formula  space group  theory  result
Fe3CoPt3Ni5  Pmm2, No. 25  EAM (force field)  conventional cell volume 140.5 Å³; number of atoms in the cell 12
Ga7YP8  P3m1, No. 156  MACE-MPA-0 (machine-learned potential)  conventional cell volume 353.3 Å³; number of formula units Z 1; volume per atom 22.08 Å³
La7Te8  P4_332, No. 212  r2SCAN+rVV10  conventional cell volume 2134 Å³; number of atoms in the cell 60
YSeI  Pmmn, No. 59  PBE  conventional cell volume 244.9 Å³; number of formula units Z 2
BaEu2SiO5  I4/mcm, No. 140  PBE+U  conventional cell volume 550.1 Å³; number of formula units Z 4
ScOs2Si2  I4/mmm, No. 139  r2SCAN  conventional cell volume 158.6 Å³; number of formula units Z 2; volume per atom 15.86 Å³
SnSiO4  P-421m  SevenNet-0 (machine-learned potential)  conventional cell volume 122.1 Å³; number of atoms in the cell 12
Cs2Zn3N2Te  P6/mmm, No. 191  MACE-MPA-0 (machine-learned potential)  conventional cell volume (Z = 1) 241.3 Å³